SrGaPO (space group P6$_{3}$mc, No. 186), electron transport by HSE06 + spin-orbit coupling → Seebeck coefficient at 300 K and a carrier concentration of 1e+18 cm⁻³ -524 μV/K, Seebeck coefficient at 300 K and a carrier concentration of 1e+19 cm⁻³ -329 μV/K, Seebeck coefficient at 300 K and a carrier concentration of 1e+20 cm⁻³ -154 μV/K, Seebeck coefficient at 300 K and a carrier concentration of 1e+21 cm⁻³ -42 μV/K
Sr$_{2}$Ag$_{2}$ZrS$_{5}$ (space group C2/m, No. 12), electron transport by r²SCAN + spin-orbit coupling (remark: The undoped crystal's own electrons and holes change the coefficient by 10 μV/K or more up to 10¹⁸ per cm³ at 600 K and up to 10¹⁹ at 900 K, and the second set's often at heavier doping and lower temperature too. Those values hang on the gap, and on giving electrons and holes the same relaxation time. r2SCAN usually makes a gap too narrow. HSE06 gives these bands a gap of 1.16 eV) → Seebeck coefficient at 300 K and a carrier concentration of 1e+18 cm⁻³ -479 μV/K, Seebeck coefficient at 300 K and a carrier concentration of 1e+19 cm⁻³ -286 μV/K, Seebeck coefficient at 300 K and a carrier concentration of 1e+20 cm⁻³ -120 μV/K, Seebeck coefficient at 300 K and a carrier concentration of 1e+21 cm⁻³ -25 μV/K
BiScSe3 (space group R3m), electrons by r²SCAN + spin-orbit coupling (remark: The undoped crystal's own electrons and holes change the coefficient by 10 μV/K or more up to 10¹⁸ per cm³ at 600 K and up to 10¹⁹ at 900 K, and the second set's often at heavier doping and lower temperature too. Those values hang on the gap, and on giving electrons and holes the same relaxation time. r2SCAN usually makes a gap too narrow. HSE06 gives these bands a gap of 0.65 eV) → Seebeck coefficient at 300 K and a carrier concentration of 1e+18 cm⁻³ -396 μV/K, Seebeck coefficient at 300 K and a carrier concentration of 1e+19 cm⁻³ -204 μV/K, Seebeck coefficient at 300 K and a carrier concentration of 1e+20 cm⁻³ -78 μV/K, Seebeck coefficient at 300 K and a carrier concentration of 1e+21 cm⁻³ -10 μV/K
sodium hexahydroxyplatinate(IV) (space group P$\bar{3}$, No. 147), holes in the valence band by HSE06 + spin-orbit coupling (remark: The holes are so heavy that they may hop rather than move in bands, which the calculation assumes) → Seebeck coefficient at 300 K and a carrier concentration of 1e+18 cm⁻³ 795 μV/K, Seebeck coefficient at 300 K and a carrier concentration of 1e+19 cm⁻³ 597 μV/K, Seebeck coefficient at 300 K and a carrier concentration of 1e+20 cm⁻³ 399 μV/K, Seebeck coefficient at 300 K and a carrier concentration of 1e+21 cm⁻³ 203 μV/K
KH4C2PO6 (space group P21), electrons by HSE06 + spin-orbit coupling (remark: The electrons are so heavy that they may hop rather than move in bands, which the calculation assumes) → Seebeck coefficient at 300 K and a carrier concentration of 1e+18 cm⁻³ -736 μV/K, Seebeck coefficient at 300 K and a carrier concentration of 1e+19 cm⁻³ -538 μV/K, Seebeck coefficient at 300 K and a carrier concentration of 1e+20 cm⁻³ -341 μV/K, Seebeck coefficient at 300 K and a carrier concentration of 1e+21 cm⁻³ -153 μV/K
HfPtSi (space group Pnma, No. 62), holes in the valence band by HSE06 + spin-orbit coupling → Seebeck coefficient at 300 K and a carrier concentration of 1e+18 cm⁻³ -10 μV/K, Seebeck coefficient at 300 K and a carrier concentration of 1e+19 cm⁻³ -8 μV/K, Seebeck coefficient at 300 K and a carrier concentration of 1e+20 cm⁻³ 12 μV/K, Seebeck coefficient at 300 K and a carrier concentration of 1e+21 cm⁻³ 51 μV/K
pekovite (SrSi$_{2}$B$_{2}$O$_{8}$), electron transport by r²SCAN + spin-orbit coupling → Seebeck coefficient at 300 K and a carrier concentration of 1e+18 cm⁻³ -410 μV/K, Seebeck coefficient at 300 K and a carrier concentration of 1e+19 cm⁻³ -219 μV/K, Seebeck coefficient at 300 K and a carrier concentration of 1e+20 cm⁻³ -71 μV/K
TlAgSe (space group Pnma, No. 62), electron transport by HSE06 + spin-orbit coupling → Seebeck coefficient at 300 K and a carrier concentration of 1e+18 cm⁻³ -402 μV/K, Seebeck coefficient at 300 K and a carrier concentration of 1e+19 cm⁻³ -218 μV/K, Seebeck coefficient at 300 K and a carrier concentration of 1e+20 cm⁻³ -91 μV/K, Seebeck coefficient at 300 K and a carrier concentration of 1e+21 cm⁻³ -40 μV/K
Ca2YBiO6 (space group R3), holes by r²SCAN + spin-orbit coupling (remark: The holes are so heavy that they may hop rather than move in bands, which the calculation assumes) → Seebeck coefficient at 300 K and a carrier concentration of 1e+18 cm⁻³ 816 μV/K, Seebeck coefficient at 300 K and a carrier concentration of 1e+19 cm⁻³ 617 μV/K, Seebeck coefficient at 300 K and a carrier concentration of 1e+20 cm⁻³ 420 μV/K, Seebeck coefficient at 300 K and a carrier concentration of 1e+21 cm⁻³ 227 μV/K
Cu$_{2}$MgSnTe$_{4}$ (space group I$\bar{4}$, No. 82), electron transport by HSE06 + spin-orbit coupling → Seebeck coefficient at 300 K and a carrier concentration of 1e+18 cm⁻³ -390 μV/K, Seebeck coefficient at 300 K and a carrier concentration of 1e+19 cm⁻³ -202 μV/K, Seebeck coefficient at 300 K and a carrier concentration of 1e+20 cm⁻³ -69 μV/K, Seebeck coefficient at 300 K and a carrier concentration of 1e+21 cm⁻³ -30 μV/K
BS$_{2}$F$_{3}$ (space group C2/c, No. 15), electron transport by r²SCAN + spin-orbit coupling → Seebeck coefficient at 300 K and a carrier concentration of 1e+18 cm⁻³ -690 μV/K, Seebeck coefficient at 300 K and a carrier concentration of 1e+19 cm⁻³ -491 μV/K, Seebeck coefficient at 300 K and a carrier concentration of 1e+20 cm⁻³ -294 μV/K, Seebeck coefficient at 300 K and a carrier concentration of 1e+21 cm⁻³ -112 μV/K
orthorhombic tantalum(V) nitride, holes in the valence band by r²SCAN + spin-orbit coupling → Seebeck coefficient at 300 K and a carrier concentration of 1e+18 cm⁻³ 514 μV/K, Seebeck coefficient at 300 K and a carrier concentration of 1e+19 cm⁻³ 320 μV/K, Seebeck coefficient at 300 K and a carrier concentration of 1e+20 cm⁻³ 152 μV/K, Seebeck coefficient at 300 K and a carrier concentration of 1e+21 cm⁻³ 42 μV/K